ZnAl2SiN4 (P2_1) was studied in r2SCAN, where its D_calc equals 4.08 g/cm³, its energy relative to competing phases equals 13 meV atom⁻¹ and its cohesive energy per atom equals 5.35 eV atom⁻¹.
melt-quenched amorphous Al30Ge5.1B3.9O61 was studied in r2SCAN+rVV10 (remark: a learned potential made the glass), where its electronic contribution to the dielectric constant equals 2.90 and its zero-frequency dielectric constant equals 8.83.
Within r2SCAN, BaCa2LaPt (P4/mmm) is found to have a maximum ρλ over the transport axes of 35.2 ×10⁻¹⁶ Ω m².
Within r2SCAN+SOC, holes in HfS2 (P6_3/mmc) (remark: The undoped crystal's own electrons and holes change the coefficient by 10 μV/K or more up to 10¹⁸ per cm³ at 900 K, and the second set's often at heavier doping and lower temperature too. Those values hang on the gap, and on giving electrons and holes the same relaxation time. r2SCAN usually makes a gap too narrow. HSE06 gives these bands a gap of 1.82 eV) is found to have a Seebeck coefficient at 300 K and a carrier concentration of 1e+18 cm⁻³ of 628 μV/K, a Seebeck coefficient at 300 K and a carrier concentration of 1e+19 cm⁻³ of 430 μV/K, a Seebeck coefficient at 300 K and a carrier concentration of 1e+20 cm⁻³ of 236 μV/K and a Seebeck coefficient at 300 K and a carrier concentration of 1e+21 cm⁻³ of 65 μV/K.